beta-gallium oxide, Be substituting for Ga paired with Hf substituting for Ga / DFT-r2SCAN / (0/+) level relative to the valence band maximum -0.01 eV
orthorhombic Ga₄CaBaO₈ (space group Imm2), K substituting for Ba / r²SCAN with HSE06 band edges (remark: further charges may be stable) / acceptor ionization energy (-/0) 1.36 eV / (-/0) level's depth below the conduction band minimum 3.57 eV
ordered Hf₀.₅Zr₀.₅O₂ (space group P2₁), B substituting for Zr / r²SCAN with HSE06 band edges / (2+/3+) level relative to the valence band maximum 1.05 eV / (2+/3+) level's depth below the conduction band minimum 4.66 eV
fibrous red phosphorus (space group P1̄), O substitutional, site multiplicity 2, Wyckoff letter i, coordinates 0.04, 0.1, 0.35 / r²SCAN+rVV10 with HSE06 band edges / (0/+) level relative to the valence band maximum 0.26 eV / donor ionization energy (0/+) 2.08 eV / acceptor ionization energy (-/0) 1.50 eV / (-/0) level's depth below the conduction band minimum 0.84 eV
mullite-type Al₄Bi₂O₉, Pb substituting for Bi / r²SCAN with HSE06 band edges / acceptor ionization energy (-/0) 1.27 eV / (-/0) level's depth below the conduction band minimum 2.83 eV
tetragonal garnet calcium metagermanate, interstitial O / DFT-HSE06 / (+/2+) level relative to the valence band maximum 0.23 eV / (+/2+) level's depth below the conduction band minimum 4.34 eV / (0/+) level relative to the valence band maximum 1.18 eV / donor ionization energy (0/+) 3.40 eV / (2-/0) level relative to the valence band maximum 3.17 eV / (2-/0) level's depth below the conduction band minimum 1.40 eV
tetragonal AlMg₂AgTe₄ (space group I4̄2m), vacancy on the Ag sublattice / r²SCAN+rVV10 with HSE06 band edges (remark: further charges may be stable) / acceptor ionization energy (-/0) 0.40 eV / (-/0) level's depth below the conduction band minimum 2.28 eV
monoclinic ordered In₀.₇₅Al₀.₂₅N (space group Cm), C substituting for N, Wyckoff position 2a (0.2, 0, 0.22) / DFT-HSE06 (remark: further charges may be stable) / (-/3+) level relative to the valence band maximum 0.95 eV / (-/3+) level's depth below the conduction band minimum 0.46 eV